orthorhombic HfO3 (Cmcm) | HSE06+BSE | binding energy E_bind of the lowest momentum-direct exciton: 2.016 eV | R(589 nm): 10.89 % | refractive index at 589 nm: 1.985
Nb3SBr7 (P3m1), sheet, 1 layer | HSE06+BSE | binding energy E_bind of the lowest momentum-direct exciton: 1.149 eV
cubic Sc4CaSrO8 (F-43m), (110) biaxial strain, ε = +1.5% | HSE06+BSE | binding energy E_bind of the lowest momentum-direct exciton: 0.739 eV | index of refraction n at a wavelength of 589 nm accounting for electron-hole attraction: 2.042
LiH3NCl (P21) | HSE06+BSE | binding energy E_bind of the lowest momentum-direct exciton: 1.194 eV | first bright exciton energy E_X: 5.388 eV | index of refraction n at a wavelength of 589 nm accounting for electron-hole attraction: 1.712